DFT results

blue gold (AuIn2), -1.5% biaxial strain in the (110) plane; DFT (PBEsol); density of states within about 0.2 eV of the Fermi level: 0.342 states/eV per atom; mean Fermi velocity: 11.40 10⁵ m/s; mean in-plane stress, positive in tension: -1.270 GPa
Y2AgBi4 [P-4m2]; r2SCAN+rVV10; reflectance (450 nm): 51 %; reflectance (550 nm): 46 %; reflectance (633 nm): 46 %; reflectance (650 nm): 48 %
Nb2Ni3Si [R-3m]; DFT (r2SCAN); volume: 13 Å³ per atom
MnFe5 [Amm2]; DFT (r2SCAN); states at the Fermi level per eV per atom of its element (Mn 3d): 0.47; states at the Fermi level per eV per atom of its element (Fe 3d): 0.62
RbNaS [P4/nmm]; DFT (r2SCAN); density: 2.80 g/cm³; energy above competing phases: -37 meV/atom; cohesive energy: 2.87 eV/atom
sodium chloride (100) grown on strontium hydride (001); r2SCAN+rVV10; work of separation: 0.437 J/m²; shortest distance across: 2.33 Å; interface dipole: 0.343 eV
MoCo3B2 [P6/mmm]; hybrid DFT (HSE06) (remark: without LO-TO splitting); highest zone-center phonon frequency: 776 cm⁻¹
orthorhombic perovskite lanthanum scandate, at 300 K; DFT (r2SCAN); lattice thermal conductivity (a): 4.7 W/(m K); lattice thermal conductivity (b): 5.2 W/(m K); lattice thermal conductivity (c): 5.5 W/(m K)
Zn5Se4Te [R3m]; AM05 (remark: doubtful: it includes the strain energy of another functional's geometry); formation energy: -0.5 eV per atom
Y2ScIr2 [P4/mbm]; DFT (r2SCAN); field gradient Vzz (Y): -6.15 ×10²¹ V/m²; field gradient's asymmetry (Y): 0.87; field gradient Vzz (Sc): 5.40 ×10²¹ V/m²; field gradient's asymmetry (Sc): 0.00; quadrupole coupling size (Sc): 28.7 MHz; highest NQR line (Sc): 6.15 MHz
Nb6SnTe [Pm-3]; DFT (r2SCAN) (remark: metallic, and in good metals electrons carry most of the heat); bulk over shear modulus: 2.09; longitudinal sound speed: 5.66 km/s; transverse sound speed: 3.06 km/s; mean sound speed: 3.41 km/s; Debye temperature: 384 K; minimum lattice thermal conductivity: 0.94 W/(m K)
HfZr2AgN [P4/mmm]; DFT (r2SCAN); field gradient Vzz (Hf): -36.9 ×10²¹ V/m²; field gradient's asymmetry (Hf): 0.00; quadrupole coupling size (Hf): 3007 MHz; highest NQR line (Hf): 644 MHz; field gradient Vzz (Zr): -13.6 ×10²¹ V/m²; field gradient's asymmetry (Zr): 0.04
CaLa4Te5 [I4/mmm]; DFT (r2SCAN); superconducting temperature at other mu star (0.10): 0.59 K; superconducting temperature at other mu star (0.16): 0.11 K
LiAg7Cr8Hf8S32 [Fmm2]; DFT (r2SCAN); shear modulus: 28 GPa; Young's modulus: 76 GPa
Ba8Sr2Ca [C2/m]; DFT (r2SCAN); cohesive energy: 2.01 eV/atom; density: 3.20 g/cm³
barium nitride hydride [R-3m], N self-interstitial, in the growth that favours it most; r2SCAN with HSE06 band edges (remark: further charges may be stable); formation energy with Fermi level at valence band top (charge -3): 6.03 eV
Sr2Au4GaSi3 [P-4m2]; DFT (r2SCAN); electrons per atom (filled shells, Au 5d): 9.6; band centre from the Fermi level (filled shells, Au 5d): -5.44 eV; electrons per atom (filled shells, Ga 4s): 1.4; band centre from the Fermi level (filled shells, Ga 4s): -6.38 eV; electrons per atom (filled shells, Ga 4p): 2.4; band centre from the Fermi level (filled shells, Ga 4p): -3.38 eV
C10H2I2O2S2 [P2_1/c]; r2SCAN+rVV10 shifted to the HSE06 gap; calculated onset above band gap: 0.10 eV; onset of direct absorption at 10 per μm: 2.08 eV; direct absorption at 589 nm: 11 per μm; efficiency of an ideal solar cell 0.5 μm thick by direct absorption: 24.6 %
Ti3Rh [Pm-3m]; DFT (r2SCAN); formation energy: -0.3 eV per atom
HgPbS2 [P-4m2]; PET-OMAD-S (machine-learned potential); lowest optical phonon at the zone centre (negative if imaginary): 12.45 cm⁻¹
ReGa4 [Im-3m]; DFT (r2SCAN); mean Bader charge (Re): -0.69 e; mean Bader charge (Ga): 0.17 e
As2TeSe6 [C2/m]; r2SCAN+rVV10; bulk modulus: 38 GPa
magnesium orthovanadate [Cmce], p-type conduction; HSE06+SOC; highest power factor over relaxation time (300 K): 6.8 ×10¹⁰ W/(m K² s)
V2Se3 [R-3]; DFT (r2SCAN); density of states within about 0.2 eV of the Fermi level: 0.804 states/eV per atom; spin polarisation near the Fermi level: 76.91 %; largest spin moment on one atom: 2.018 μB
Sr3Sc2Si3O12 [Ia-3d]; hybrid DFT (HSE06); calculated least direct gap: 5.51 eV
Sr3PaTi2O9 [P-3m1]; DFT (r2SCAN); site moments (Pa): 0.05 μB; site moments (Ti): 0.33 μB
TlSr7Ag8SiO4(AsO4)7 [Cm]; r2SCANh; density: 5.62 g/cm³
Sc4In2O9 [P-3c1], at 300 K; DFT (r2SCAN); frequency below which heat is carried in 100 nm grains (50%): 84 cm-1; frequency below which heat is carried in 100 nm grains (90%): 229 cm-1
Rh5ZnGa4 [P4/mmm]; DFT (r2SCAN); interband ε2 (0.5 eV): 20; interband ε2 (0.75 eV): 16; interband ε2 (1 eV): 20; interband ε2 (1.25 eV): 22; interband ε2 (1.5 eV): 20; interband ε2 (2 eV): 16
K2Ca(TeO3)2 [R-3m]; DFT (r2SCAN); hole mass (in the ab plane): 5.9 m_e; hole mass (along c): 5.0 m_e
Tl2AgVS4 [C2/c]; r2SCAN+rVV10; bulk over shear modulus: 3.57; longitudinal sound speed: 2.46 km/s; transverse sound speed: 1.11 km/s; mean sound speed: 1.25 km/s; Debye temperature: 127 K; minimum lattice thermal conductivity: 0.30 W/(m K)
CuNbO3 [C2/m]; hybrid DFT (HSE06); lattice thermal conductivity along a at 300 K by the Boltzmann equation in HSE06: 2.75 W/(m K); lattice thermal conductivity along b at 300 K by the Boltzmann equation in HSE06: 2.07 W/(m K); lattice thermal conductivity along c at 300 K by the Boltzmann equation in HSE06: 3.12 W/(m K); free path beyond which half of the heat is carried at 300 K by the Boltzmann equation in HSE06: 26.5 nm; mean lattice thermal conductivity with one isotope of each element at 300 K by the Boltzmann equation in HSE06: 2.69 W/(m K); share of the heat-carrying phonons' scattering that is by four-phonon collisions at 300 K by the Boltzmann equation in HSE06: 14.0 %